Compound	Symmetry	Functional	TCR at 300 K [% per K]	Electrical resistivity at 77 K [micro-ohm cm]	ρ_wire (8 nm, 300 K, best of three axes) [micro-ohm cm]	Current-weighted electron mean free path at 300 K [nm]	Drude scattering time τ at 300 K [fs]	Wiedemann–Franz electronic thermal conductivity at 300 K [W m⁻¹ K⁻¹]
CaPtSi	P213	PBEsol + spin-orbit coupling	0.37	5.7	63	12	21	22